Within HSEsol, Mg₂HgZnS₄ [I4̄2m, tetragonal] is found to have a unit cell volume (16 atoms) of 353.5 Å³.

Heusler Pd₂HfAl [Fm3̄m, cubic] was studied in revPBE+D3, where its conventional cell volume equals 253.6 Å³ and its number of atoms in the cell equals 16.

Within SevenNet-0 (machine-learned potential), ordered CdSe₀.₂Te₀.₈ [R3m, rhombohedral] is found to have a cell volume (hexagonal axes) of 1054 Å³ and a number of atoms in the cell of 30.

TaNiSn [F4̄3m, cubic] was studied in r2SCAN, where its unit cell volume equals 211.6 Å³ and its number of formula units Z equals 4.

Within PBE+D3(BJ), MnZnAsCl [Cm, monoclinic] is found to have a cell volume (8 atoms) of 186.9 Å³.

LiMnSi2O6 [P-1] was studied in r2SCAN+U, where its unit cell volume (20 atoms) equals 211.2 Å³.

NiCuAl₂ [P4/mmm, tetragonal] was studied in PBE, where its unit cell volume (Z = 1) equals 50.73 Å³.

Within PBEsol, Hf₂ZrWC₄ [C2/m, monoclinic] is found to have a cell volume of 187.7 Å³ and a number of atoms in the cell of 16.

MgPb₃ [P6̄m2, hexagonal] was studied in RPBE, where its cell volume V (4 atoms) equals 126.3 Å³.

TlScS2 [R-3m] was studied in r2SCAN, where its volume of the unit cell (hexagonal axes) equals 279.4 Å³ and its number of formula units Z equals 3.

CdZrNi₂ [P4/mmm, tetragonal] was studied in PBEsol, where its unit-cell volume equals 61.39 Å³, its number of atoms in the cell equals 4 and its volume per atom equals 15.35 Å³.

Within LDA, In₆PAs₅ [P3m1, trigonal] is found to have a unit cell volume of 326.2 Å³, a number of formula units Z of 1 and a volume per atom of 27.19 Å³.